Simulation summary

orthorhombic molybdenum digermanide / PET-MAD-S 1.6 (machine-learned potential) / unit-cell volume: 187.1 Å³ / number of atoms in the cell: 12 / volume per atom: 15.59 Å³
tetragonal Fe₄YSb₂ (P4₂/mnm) / r2SCAN meta-GGA / unit-cell volume: 247.9 Å³ / number of formula units Z: 2 / volume per atom: 17.71 Å³
trigonal Co₇Ti₅ (P3̄m1) / SevenNet-l3i5 (machine-learned potential) / unit-cell volume: 152.0 Å³ / number of atoms in the cell: 12
Eu2PtCuAl4 (Pm) / SevenNet-l3i5 (machine-learned potential) / unit-cell volume (Z = 1): 165.3 Å³
CsCl-type HfCo / DFT (PBE) (remark: not the ground state) / unit-cell volume: 31.33 Å³ / number of formula units Z: 1
monoclinic Zr₄Hf₃ThTeS₂₃ (Pm) / r²SCAN+rVV10 / unit-cell volume: 695.7 Å³ / number of formula units Z: 1
Mn5Si3-type Zr₅Si₃ (P6₃/mcm) / r2SCAN meta-GGA / unit-cell volume: 308.6 Å³ / number of formula units Z: 2
monoclinic C₂H₁₂Ga₂N₂ (P2₁/c) / r²SCAN+rVV10 / unit-cell volume (36 atoms): 335.7 Å³ / volume per atom: 9.325 Å³
PbO (Pmn21) / rev-vdW-DF2 / unit-cell volume: 76.30 Å³ / number of atoms in the cell: 4
orthorhombic AlB₇N₈ (Fmm2) / GFN1-xTB (tight binding) (remark: doubtful: it relaxed to a cell whose proportions differ from the given one's by over 8%) / unit-cell volume (64 atoms): 662.6 Å³
face-centered cubic erbium / DFT (PBEsol) / unit-cell volume: 121.2 Å³ / number of atoms in the cell: 4
Cd2Hg2ZnSe5 (Imm2) / DFT (PBEsol) / unit-cell volume (20 atoms): 544.4 Å³
cubic InSr₃ (Fm3̄m) / RPBE / unit-cell volume: 670.9 Å³ / number of atoms in the cell: 16
trigonal MgLuLiN₂ (P3m1) / r2SCAN meta-GGA / unit-cell volume (Z = 1): 57.15 Å³
cubic SnAl₂ (Fm3̄m) / r2SCAN meta-GGA / unit-cell volume: 293.4 Å³ / number of atoms in the cell: 12
orthorhombic Ta₃TiB₄ (Pmm2) / vdW-DF3-opt2 / unit-cell volume: 88.06 Å³ / number of formula units Z: 1
orthorhombic RhScGe (Pnma) / DFT (PBEsol) / unit-cell volume (Z = 4): 195.6 Å³
rhombohedral SnLa₂N (R3̄m) / SevenNet-l3i5 (machine-learned potential) / unit-cell volume (hexagonal axes, Z = 3): 295.7 Å³ / volume per atom: 24.64 Å³
orthorhombic CuLu₂CsTeSe₃ (Cmc2₁) / r²SCAN+rVV10 / unit-cell volume (32 atoms): 869.8 Å³
monoclinic C₂₈H₂₀CoN₈O₁₂ (C2) / r²SCAN+rVV10 / unit-cell volume: 1410 Å³ / number of formula units Z: 2 / volume per atom: 10.22 Å³
Co2NiAl (P4/mmm) / DFT (PBEsol) / unit-cell volume: 43.89 Å³ / number of atoms in the cell: 4 / volume per atom: 10.97 Å³
PbCl2-type ThS2 (Pnma) / DFT (PBE) / unit-cell volume (Z = 4): 271.2 Å³ / volume per atom: 22.60 Å³
TaNb3As4 (C2) / PET-OMat-S (machine-learned potential) / unit-cell volume: 285.0 Å³ / number of atoms in the cell: 16
cubic Nb₃Se (Pm3̄n) / PET-OMat-S (machine-learned potential) / unit-cell volume: 139.8 Å³ / number of formula units Z: 2
orthorhombic AgCuW₁₀ (Immm) / r2SCAN meta-GGA / unit-cell volume (Z = 2): 379.7 Å³
tetragonal CdMg₂Te₃ (I4/mmm) / SevenNet-0 (machine-learned potential) / unit-cell volume: 330.0 Å³ / number of formula units Z: 2
SrLu2O4 (Fd-3m) / r2SCAN meta-GGA / unit-cell volume (Z = 8): 887.0 Å³
trigonal Ti₂SiGe₃ (P3m1) / PET-MAD-S 1.6 (machine-learned potential) (remark: doubtful: it relaxed to a cell whose proportions differ from the given one's by over 8%) / unit-cell volume: 139.2 Å³ / number of formula units Z: 1 / volume per atom: 23.21 Å³
ZrSi (F-43m) / r²SCAN+rVV10 / unit-cell volume (Z = 4): 224.6 Å³ / volume per atom: 28.07 Å³
rhombohedral Cu₄BaP₂ (R3̄m) / DFT (PBEsol) / unit-cell volume (hexagonal axes, Z = 3): 338.0 Å³
SbAsP6 (R3) / r²SCAN+D4 / unit-cell volume (hexagonal axes, 24 atoms): 516.7 Å³
monoclinic Ag₃Sr₂Ba₂ (C2/m) / r2SCAN meta-GGA / unit-cell volume (14 atoms): 578.9 Å³